YFeCo4 (P-6m2, #187) by r2SCAN meta-GGA → total magnetic moment 9.01 μB/formula unit
hexalithium disilicate (P-42_1m, #113) by r2SCAN meta-GGA → total magnetic moment 0.00 μB/formula unit
BaCaSn4 (P-3m1, #164) by r2SCAN meta-GGA → total magnetic moment 0.00 μB/formula unit
Ta11ReGe24 (C222) by r2SCAN meta-GGA → total magnetic moment 0.00 μB/formula unit
ZrVAs (I4/mmm, #139) by DFT (PBE) → total magnetic moment 0.00 μB/formula unit
(S6)(As4O6) (R-3m) by HSE06+D3 → total magnetic moment 0.00 μB/formula unit
Ba3IrO6 (C2/m, #12) by HSE12s (remark: not the ground state) → total magnetic moment 3.0 μB/formula unit
NbVRh2Pt2Zn2 (C222) by DFT (PBEsol) (remark: doubtful: it relaxed to a cell whose proportions differ from the given one's by over 8%) → total magnetic moment 0.47 μB/formula unit
MgHAsO4 (Pm, #6) by r2SCAN meta-GGA → total magnetic moment 0.00 μB/formula unit
Al32SnGe15S16 (P-4, #81) by r2SCANh → total magnetic moment 0.00 μB/formula unit
Pb6S5 (C2/m, #12) by optB86b-vdW → total magnetic moment 0.00 μB/formula unit
BaTiS3 (C2221) by HSE06 hybrid DFT → total magnetic moment 0.00 μB/formula unit